First-principles data

With PBEsol, we obtain for LaInO3 (P63/mmc) (-2.4% biaxial strain in the (0001) plane) a lowest optical phonon at the zone centre (negative if imaginary) of 65.86 cm⁻¹.

With EAM (force field), we obtain for orthorhombic Co3Ni3Cu2 intermetallic (#31) ([010]–[100] shear strain: +0.75%) an energy relative to the unstrained cell of 0.109 meV/atom and a shear stress of 0.414 GPa.